| formula | symmetry | system | method | remark | result |
|---|---|---|---|---|---|
| PtScSi3 | Cmmm | - | r²SCAN | - | plasma frequency 4.08 eV; rms Fermi velocity 6.60 ×10⁵ m/s; resistivity times mean free path 20.7 ×10⁻¹⁶ Ω m²; lowest plasma frequency 2.48 eV; highest plasma frequency 4.71 eV; resistivity times mean free path along best axis 15.2 ×10⁻¹⁶ Ω m² |
| Ga3Ni3Zn | Ia-3d | - | r²SCAN | - | shear modulus 76 GPa; Young's modulus 195 GPa |
| Sc3ZrTi2Co6 | Cmmm | - | PBEsol | - | formation energy -0.38 eV/atom |
| As2IrRhTi2 | Pm | O dopant on an As site, under growth conditions most conducive to the defect, on the 1a site at (0.37, 0, 0.12) | r²SCAN with HSE06 band edges | further charges may be stable | formation energy with Fermi level in mid gap 4.91 eV |
| CaMg9Ga3 | C2/m | - | r²SCAN | - | absorption of a small sphere in water (400 to 700 nm) 9.5 μm²/μm³; absorption of a small sphere in water (700 to 1350 nm) 2.2 μm²/μm³ |
| Ag2TeO4 | C2/m | at 300 K | r²SCAN | - | cubic forces at classical thermal displacements percent of harmonic 17; four phonon percent of heat carrying phonons scattering 15; tunnelling percent of conductivity 5 |
| Na2O6OsPb2 | C2/m | - | HSE06 | - | computed gap of one spin 1.57 eV |
| As2Ga3InP2 | P-4m2 | - | PBEsol | without LO-TO splitting | highest zone-center phonon frequency 346 cm-1 |